1. Se4SnTi (P-42c, tetragonal), at 3 GPa: hybrid DFT (HSE06) (remark: doubtful) calculated Eg^dir 0.962 eV